Computed values

perovskite LuNiO3 [Pnma], [010], [100] shear strain component = +2.25% / PBEsol+DMFT / electronic heat capacity coefficient 13.695 mJ/(mol K²)
Y3NiAl3Ge2 [P-62m] / PBEsol+DMFT / electronic heat capacity coefficient 9.477 mJ/(mol K²)
CoPdNi3 [R3m], (11-20)-oriented surface, 3.8 Å slab / PBEsol+DMFT / electronic heat capacity coefficient 195.00 mJ/(mol K²)
AgNi2Ga [P4/mmm] / PBEsol+DMFT / electronic heat capacity coefficient 3.028 mJ/(mol K²)